First-principles data

compound, method, magnetic moment per formula unit [μB]
NaCl-type tin monotelluride, r2SCAN+rVV10, 0.00